1. C6H10O5 (No. 5): r2SCAN+rVV10 conventional cell volume 661.9 Å³, number of formula units Z 4, volume per atom 7.880 Å³